Formula; Space group; System; Method; Remark; Result; observed
orthorhombic TlCaBr3 (thallium calcium bromide); Cmcm; -; G0W0@r²SCAN (with r²SCAN's spin-orbit coupling added); -; "calculated smallest direct gap from G0W0 with spin-orbit coupling 5.74 eV; calculated difference between the direct and fundamental band gaps (G0W0+SOC) 0.16 eV"; -
tetragonal LaYbOs2Si2; P4mm; -; DFT-r2SCAN; -; "Re εr at 633 nm wavelength 5.6; ε2 at 633 nm 14"; -
K7N12Cl; R-3; -; DFT-r2SCAN; -; atomic volume 21 Å^3/atom; -
BaSn; Pm-3m; -; DFT-r2SCAN; -; magnetic moment per atom 0.0 μB per atom; -
orthorhombic Ca2IrO4; Cmmm; neutral antisite iridium on the calcium sublattice, 28-atom supercell; DFT-r2SCAN; -; "mean radial shift ⟨Δr⟩ of the defect's first neighbours (negative if inward) -0.230 angstrom; greatest distance moved by any host atom 0.242 angstrom"; -
triclinic (C10H6)(C8H4N2); P-1; -; DFT-HSE06; -; calculated band-gap energy 3.4 eV; -
triclinic Zr13Pt2; P-1; -; DFT-r2SCAN; -; "Zr 4d PDOS at EF (states/eV/Zr atom) 0.93; Pt 5d PDOS at EF (states/eV/Pt atom) 0.23"; -
tetragonal ZrTi2Ni4Sb4; I-42m; hole-type charge carriers; r²SCAN with spin–orbit coupling; The undoped crystal's own electrons and holes change the coefficient by 10 μV/K or more up to 10¹⁸ per cm³ at 600 K and up to 10¹⁹ at 900 K, and the second set's often at heavier doping and lower temperature too. Those values, of which some even have their sign reversed, hang on the gap, and on giving electrons and holes the same relaxation time. HSE06 gives these bands a gap of 0.92 eV; "(PF/τ)_max (300 K) 31 ×10¹⁰ W/(m K² s); (PF/τ)_max (600 K) 52 ×10¹⁰ W/(m K² s); (PF/τ)_max (900 K) 58 ×10¹⁰ W/(m K² s)"; -
TiNb5C4; C2/m; -; r²SCAN+DMFT at 600 K with a fixed double counting; -; minimum of the magnetic-ion character at the VBM and at the CBM (DMFT, 0 if gapless or if the gap is set by a wide band) 0.00 %; -
D022 VNi3; -; -0.75% (001) biaxial strain; DFT-HSE06; without LO-TO splitting; ω_max(Γ) 294 cm^-1; -
orthorhombic Sc2GaGe2; Immm; -; DFT-r2SCAN; -; electronic DOS at the Fermi energy 0.44 per eV per atom; -
Ni3S4; Fd-3m; -; MACE-MPA-0 (a learned potential that was trained on PBE), at its own relaxed structure and not DFT's; -; ΔEf -0.4 eV per atom; formation enthalpy = -301.11 kJ/mol (298 K)
a-Ge25S75; -; -; r²SCAN+rVV10; a learned potential made the glass; "clamped-ion relative permittivity 4.36; ε(0) 5.64"; -
P63/mmc Be(0001) on I4/mmm Sr2ZnN2(001); -; -; r²SCAN+rVV10 with HSE06 band edges; this method failed a lab check: a barrier's change between two metals on one substrate; "ΦBn 1.28 eV; ΦBp 0.34 eV"; -
YCoGe2; Cmcm; (001) surface, 8.2 Å film; SOGGA; -; workfunction 4.2 eV; -
triclinic Cu2Mg7O9; P-1; -; DFT-r2SCAN; -; "elastic constant C11 301 GPa; elastic constant C12 78.8 GPa; elastic constant C13 95.0 GPa; elastic constant C22 346 GPa; elastic constant C23 85.2 GPa; elastic constant C33 344 GPa"; -
triclinic ScPSe2S2; P-1; -; r²SCAN with spin–orbit coupling; -; "energy separation of the spin-split valence bands 0.00 meV; α (VB spin splitting) 0.00 eV Å; spin splitting ΔCB 0.00 meV; conduction-band spin-splitting coefficient α 0.00 eV Å"; -
trigonal YCu3(OH)6Cl3; P-3m1; -; r²SCAN+U; -; "first-neighbor distance r(O–H) 0.97 angstrom; first-neighbor distance r(Cu–O) 1.97 angstrom; first-neighbor distance r(Y–O) 2.36 angstrom; first-neighbor distance r(H–Cl) 2.37 angstrom"; -
orthorhombic Pr2Cu2O5; Pbam; temperature: 300; r²SCAN+U; -; "4-phonon to total scattering rate ratio τ_4ph⁻¹/τ_tot⁻¹ for heat-carrying modes (phonon BTE, r2SCAN+U, 300 K) 6.7 %; phonon mean free path at 50% cumulative lattice thermal conductivity at 300 K (BTE, r2SCAN+U) 16.6 nm"; -
hexagonal Hf2VAl3; P6_3/mmc; -; DFT-r2SCAN; -; interband ε2 averaged over 800–2500 nm 37; -
orthorhombic Ca6Pt2Ag; Immm; -; DFT-r2SCAN; -; "avg. Bader vol. (Ca) 19.1 Å³; avg. Bader vol. (Pt) 45.1 Å³; avg. Bader vol. (Ag) 52.0 Å³"; -
tetragonal Ti2ReCo2Be; P4/mmm; -; DFT-r2SCAN; -; "maximum on-site magnetic moment 1.15 Bohr magnetons; saturation magnetisation μ_0M_s 0.00 T; abs(P(EF)) 0.00 %; ferromagnetic stabilization energy relative to the lowest competing magnetic order -67.3 meV per magnetic atom"; -
tetragonal Ti5B2Sb; I4/mcm; -; DFT-r2SCAN; -; "saturation magnetisation μ_0M_s 0.24 T; spin polarization ratio at the Fermi level -50 %"; -
orthorhombic Mo3PtB3; Cmcm; -; DFT-r2SCAN; -; "C_abs/V of a small sphere in water (400–700 nm) 12 μm²/μm³; C_abs/V of a small sphere in water (700–1350 nm) 3.3 μm²/μm³"; -